We ran r2SCAN meta-GGA on the Zr vacancy in monoclinic zirconium dioxide (remark: the host may rearrange around v_Zr(-1); v_Zr can rearrange into a lower defect) and found that its metastable (−/2−) charge transition level above the VBM is 1.31 eV.

We ran HSE06 hybrid DFT on S substituting for O neighboring S substituting for O in monoclinic gallium(III) oxide and found that its metastable (3+/2+) charge transition level above the VBM is 0.41 eV, its metastable (3+/2+) charge transition level below the CBM is 3.77 eV, its metastable (2+/+) charge transition level above the VBM is 2.43 eV, its metastable (2+/+) charge transition level below the CBM is 1.75 eV, its metastable (+/0) charge transition level above the VBM is 1.79 eV and its metastable donor ionization energy (+/0) is 2.39 eV.

We ran r2SCAN meta-GGA on Ba substituting for Hf neighboring F substituting for O in monoclinic hafnia (space group P2$_{1}$/c, no. 14) and found that its metastable acceptor ionization energy (0/−) is 0.70 eV and its metastable (2−/3−) charge transition level above the VBM is 4.69 eV.

We ran HSE06 hybrid DFT on N on O's site next to P on Si's site in HfSiO4 (space group I41/amd) (remark: N_O–P_Si(-4) has rearranged away from the named sites; some electrons of N_O–P_Si(-4) may be the host's own) and found that its metastable (3−/4−) charge transition level above the VBM is 6.06 eV and its metastable (3−/4−) charge transition level below the CBM is 1.18 eV.

When a Si antisite on the C site neighboring a F interstitial in 4H-silicon carbide (space group P6$_{3}$mc, no. 186) is calculated with HSE06 hybrid DFT, the metastable acceptor ionization energy (0/−) is 1.21 eV and the metastable (0/−) charge transition level below the CBM is 1.93 eV.

When Zr substituting for Si neighboring the Si vacancy in low quartz (silica) is calculated with r2SCAN meta-GGA (remark: Zr_Si–v_Si(-4) can rearrange into a lower defect; Zr_Si–v_Si(-4) has rearranged away from the named sites; Zr_Si–v_Si(-4) may not be converged; Zr_Si–v_Si can rearrange into a lower defect), the metastable (3−/4−) charge transition level above the VBM is 4.96 eV.

When N on O's site next to a vacancy of In in InGaZnO4 (space group P2/m) (an ordered alloy) is calculated with HSE06 hybrid DFT (remark: N_O–v_In(+4) may not be converged), the metastable (4+/3+) charge transition level above the VBM is 2.09 eV and the metastable (4+/3+) charge transition level below the CBM is 0.89 eV.

We ran r2SCAN meta-GGA on La substituting for Al neighboring Si substituting for Al in alpha-aluminum oxide (space group R$\bar{3}$c, no. 167) and found that its metastable (+/0) charge transition level above the VBM is 6.62 eV, its metastable acceptor ionization energy (0/−) is 5.70 eV and its metastable (−/2−) charge transition level above the VBM is 6.75 eV.